CuBe₂GaS₄ (No. 121); r²SCAN; average LO phonon energy 58 meV